Computed values

1. ZnCr2Se2S2 (space group F-43m, cubic), for T = 600 K: DFT-r2SCAN frequency below which heat is carried in 100 nm grains (50%) 62 cm-1, frequency below which heat is carried in 100 nm grains (90%) 127 cm-1
2. SrYAl4 (space group F-43m): DFT-r2SCAN field gradient Vzz (Sr) 0.00 ×10²¹ V/m², field gradient Vzz (Y) 0.00 ×10²¹ V/m², field gradient Vzz (Al) 1.03 ×10²¹ V/m², field gradient's asymmetry (Al) 0.00, quadrupole coupling size (Al) 3.65 MHz, highest NQR line (Al) 1.09 MHz
3. V11Ga (space group Immm, orthorhombic): DFT-r2SCAN electrons per atom (filled shells, V 3d) 4.0, band centre from the Fermi level (filled shells, V 3d) -1.56 eV, electrons per atom (filled shells, Ga 4s) 1.2, band centre from the Fermi level (filled shells, Ga 4s) -7.22 eV, electrons per atom (filled shells, Ga 4p) 2.8, band centre from the Fermi level (filled shells, Ga 4p) -2.89 eV
4. geversite (PtSb2), V_Pt^{0}, at the Pt-rich extreme: DFT-r2SCAN unrelaxed formation energy 3.95 eV, change of net moment 0.0 μB
5. La2GeO4(CO3) (space group P-1, triclinic): DFT-r2SCAN vibrational free energy (50 K) 80 meV/atom, vibrational free energy (100 K) 78 meV/atom, vibrational free energy (200 K) 68 meV/atom, vibrational free energy (298 K) 51 meV/atom, vibrational free energy (600 K) -36 meV/atom, vibrational free energy (1000 K) -205 meV/atom
6. 2H-MoSeS (space group P63mc), electrons: r²SCAN + spin-orbit coupling (remark: The undoped crystal's own electrons and holes change the coefficient by 10 μV/K or more up to 10¹⁸ per cm³ at 900 K, and the second set's often at heavier doping and lower temperature too. Those values hang on the gap, and on giving electrons and holes the same relaxation time. r2SCAN usually makes a gap too narrow. HSE06 gives these bands a gap of 1.35 eV) Seebeck coefficient at 300 K (doping 1e+18 per cm³) -595 μV/K, Seebeck coefficient at 300 K (doping 1e+19 per cm³) -398 μV/K, Seebeck coefficient at 300 K (doping 1e+20 per cm³) -213 μV/K, Seebeck coefficient at 300 K (doping 1e+21 per cm³) -88 μV/K
7. LiEuSb (space group Pnma, orthorhombic), (101) facet, top layer Li, then Sb: r²SCAN+rVV10 tensile surface stress averaged over directions 0.3 N/m
8. PdNi2 (space group P-3m1, trigonal): DFT-r2SCAN net moment 0.6 μB/atom
9. Ba3Cu2AgO6 (space group C2/m, monoclinic): AM05 density of states within about 0.4 eV of the Fermi level 0.332 states/eV per atom
10. Mg8Pd2Pt (space group C2/m, monoclinic): DFT-r2SCAN plasma frequency 5.92 eV, rms Fermi velocity 8.77 ×10⁵ m/s, resistivity times mean free path 12.9 ×10⁻¹⁶ Ω m², lowest plasma frequency 5.18 eV, highest plasma frequency 6.31 eV, resistivity times mean free path along best axis 11.4 ×10⁻¹⁶ Ω m²
11. TlBi2NpO8 (space group C2/m, monoclinic): DFT-r2SCAN distance to the next valence band 1.17 eV
12. Ti5WZn2 (space group I4/mmm, tetragonal): DFT-r2SCAN nearest neighbours (Ti–Ti) 2.75 Å, nearest neighbours (Ti–W) 2.75 Å, nearest neighbours (Ti–Zn) 2.76 Å
13. BaCN2 (space group R-3c, rhombohedral), Ca_Ba, substitution level 1/12: PET-OMAD-S (machine-learned potential) substitution energy -0.2 eV
14. AgScSnS4 (space group Imma, orthorhombic), for T = 300 K: DFT-r2SCAN frequency below which heat is carried (50%) 33 cm-1, frequency below which heat is carried (90%) 152 cm-1
15. LaYMg (space group I4mm, tetragonal): DFT-r2SCAN electrons outside the atoms per formula unit 0.09
16. Tl2MoO4 (space group C2): DFT-r2SCAN gap slope with pressure -172 meV/GPa, calculated gap slope with log volume 3.87 eV, calculated least direct gap slope with log volume 3.84 eV, hydrostatic bulk modulus 22.5 GPa